Computed values

[r2SCAN meta-GGA] tetragonal Mg2CoNi2Zn5 (P4/mbm): heat of formation = -0.13 eV atom⁻¹
[r2SCAN meta-GGA] Sr4Ti5Si4O22 (C2/m), (20-1) surface, ending in half a plane of O over Sr and O, from the bulk band edges: conduction band minimum below the vacuum level = 3.09 eV